- SrVF$_7$ (space group P2$_1$/m): DFT (r2SCAN) position of the strongest infrared absorption band 511 cm-1, integrated intensity of the strongest infrared absorption band 687 km/mol, summed IR intensity ΣI_IR 3025 km/mol, highest longitudinal-optic (LO) polar mode frequency 731 cm-1
- Zn2InF8 (space group P-1): r2SCAN+rVV10 rigidity modulus 18.2 GPa, elastic modulus (E) 47.8 GPa, Poisson's ratio (μ) 0.31, crystal density 4.76 g/cc, bulk modulus −V(∂P/∂V) 36.3 GPa, universal anisotropy factor A$_U$ 5.0
- glassy SiAlON (23.5 at.% Si, 15.6 at.% Al, 42 at.% O and 18.9 at.% N): DFT (r2SCAN) (remark: a learned potential made the glass) DC dielectric constant 7.019
- SrLa2Te4 (space group Imma): r2SCAN+rVV10 ΔE$_{hull}$ 87 meV per atom, cohesive energy 4.76 eV per atom, crystal density 5.20 g/cc, formation enthalpy with spin-orbit coupling -1.838 eV per atom
- RbLiCmO$_3$ (space group Cmcm): DFT (r2SCAN) Cm-site μ$_{spin}$ magnitude (incl. SO coupling) 5.41 μB, total spin magnetic moment with spin-orbit coupling 5.82 μB per formula unit
- cubic K$_2$PtBr$_6$ (space group Fm$\bar{3}$m), p-type transport: r2SCAN+SOC (remark: The undoped crystal's own electrons and holes change the coefficient by 10 μV/K or more up to 10¹⁸ per cm³ at 900 K, and the second set's often at heavier doping and lower temperature too. Those values hang on the gap, and on giving electrons and holes the same relaxation time. r2SCAN usually makes a gap too narrow. HSE06 gives these bands a gap of 1.94 eV) absolute Seebeck coefficient S(T = 600 K) at doping level N = 1e+18 cm⁻³ 760 μV K⁻¹, absolute Seebeck coefficient S(T = 600 K) at doping level N = 1e+19 cm⁻³ 562 μV K⁻¹, absolute Seebeck coefficient S(T = 600 K) at doping level N = 1e+20 cm⁻³ 366 μV K⁻¹, absolute Seebeck coefficient S(T = 600 K) at doping level N = 1e+21 cm⁻³ 184 μV K⁻¹
- YAm$_2$O$_6$ (space group Immm): DFT (r2SCAN) average interband ε₂ between 800 and 2500 nm 8.2
- ScAlCO (space group P6$_3$mc): r2SCAN+SOC intrinsic a-axis thermopower at 900 K -146 μV K⁻¹, undoped thermopower at 900 K with ∇T along c -274 μV K⁻¹
- HfZr4N6 (space group Cmcm): DFT (r2SCAN) C$_{abs}$/V of a small sphere in water (400–700 nm) 12 μm²/μm³, C$_{abs}$/V of a small sphere in water (700–1350 nm) 16 μm²/μm³
- Ni2Si on Si(001), with segregated H: DFT (r2SCAN) interfacial energy σ 1.14 J/m2
- AgZn2ScSe4 (space group Pm): DFT-PBEsol Debye temperature derived from elastic moduli 184.2 K
- antifluorite Li2Te (space group Fm-3m): r2SCAN+rVV10 magnetic moment per atom 0.00 μ_B/atom
- Ta$_2$AlC MAX phase, gold substituting for aluminum, site fraction 1/8: r2SCAN+SOC density of states within about 0.4 eV of the Fermi energy 0.335 states/eV per atom
- SrAgSi$_2$ (space group Cmcm): DFT (r2SCAN) imaginary dielectric function ε$_2$ (interband only) at 3 eV 12, imaginary dielectric function ε$_2$ (interband only) at 5 eV 7.4
- SiC (space group P3m1): mBJ reciprocal of the direction-averaged inverse hole effective mass 0.575 m_0, optical transition energy (median) 8.423 eV [experiment: SiC (α, hexagonal, P63mc): hole mass = 1 m_e]
- Na2LiP (space group P63/mmc): DFT (r2SCAN) number of 3p electrons per phosphorus atom in filled states 4.8, P 3p-band center vs. VBM (occupied states) -1.05 eV